{"compound": "crystalline AgTi deposited on a-HfO₂, with 2 O/nm² at the interface", "method": "r²SCAN with HSE06 band edges", "remark": "a learned potential made the glass; doubtful", "hole barrier [eV]": 4.179}
{"compound": "AgNb deposited on a-HfO₂", "method": "r²SCAN with HSE06 band edges", "remark": "a learned potential made the glass; doubtful", "hole barrier [eV]": 4.01}
{"compound": "Re₃W deposited on a-Al₂O₃", "method": "r²SCAN with HSE06 band edges", "remark": "a learned potential made the glass; doubtful", "hole barrier [eV]": 4.22}
{"compound": "crystalline Ta3Ir on amorphous HfO2 with 4.5 O/nm² between them", "method": "r²SCAN with HSE06 band edges", "remark": "a learned potential made the glass; doubtful", "hole barrier [eV]": 3.884}
{"compound": "1L-Bi₂Se₃/Cd(10-10)", "method": "r²SCAN+rVV10 with HSE06 band edges", "remark": "this method failed a lab check: a barrier's change between two contacts, against spectra", "hole barrier [eV]": 1.759}
{"compound": "crystalline Hf₃AlC₄ deposited on a-HfO₂, with 7 O/nm² at the interface", "method": "r²SCAN with HSE06 band edges", "remark": "a learned potential made the glass; doubtful", "hole barrier [eV]": 4.109}
{"compound": "amorphous Al0.9In0.1O1.5 on GaN", "method": "r²SCAN with hybrid band edges", "remark": "a learned potential made the glass", "hole barrier [eV]": 1.54}
{"compound": "crystalline Ti₃NbN₄ deposited on a-HfO₂", "method": "r²SCAN with HSE06 band edges", "remark": "a learned potential made the glass; doubtful", "hole barrier [eV]": 4.352}
{"compound": "crystalline Nb3Ta on amorphous HfSiO4 with 7 O/nm² between them", "method": "r²SCAN with HSE06 band edges", "remark": "a learned potential made the glass; doubtful", "hole barrier [eV]": 4.287}
{"compound": "Pt3Lu on amorphous ZrO2", "method": "r²SCAN with HSE06 band edges", "remark": "a learned potential made the glass; doubtful", "hole barrier [eV]": 3.319}
{"compound": "crystalline VW deposited on a-HfSiO₄, with 7 O/nm² at the interface", "method": "r²SCAN with HSE06 band edges", "remark": "a learned potential made the glass; doubtful", "hole barrier [eV]": 3.96}
{"compound": "Ru₃Ag deposited on a-SiO₂", "method": "r²SCAN with HSE06 band edges", "remark": "a learned potential made the glass; doubtful", "hole barrier [eV]": 5.25}
{"compound": "film of a-Ca₀.₇Al₀.₃O₁.₁₅ on 4H-SiC", "method": "r²SCAN with hybrid band edges", "remark": "a learned potential made the glass", "hole barrier [eV]": 2.322}
{"compound": "crystalline V3ZrN4 on amorphous HfO2 with 7 O/nm² between them", "method": "r²SCAN with HSE06 band edges", "remark": "a learned potential made the glass; doubtful", "hole barrier [eV]": 2.876}
{"compound": "NbP(001) contact on Cs₂PbCl₆(100)", "method": "r²SCAN+rVV10 with HSE06 band edges", "remark": "this method failed a lab check: a barrier's change between two metals on one substrate", "hole barrier [eV]": 2.57}
{"compound": "crystalline MoWN₂ deposited on a-ZrO₂, with 4.5 O/nm² at the interface", "method": "r²SCAN with HSE06 band edges", "remark": "a learned potential made the glass; doubtful", "hole barrier [eV]": 3.351}
{"compound": "crystalline NbAlC₂ deposited on a-HfO₂, with 2 O/nm² at the interface", "method": "r²SCAN with HSE06 band edges", "remark": "a learned potential made the glass; doubtful", "hole barrier [eV]": 4.299}
{"compound": "Nb₃La deposited on a-Al₂O₃", "method": "r²SCAN with HSE06 band edges", "remark": "a learned potential made the glass; doubtful", "hole barrier [eV]": 4.952}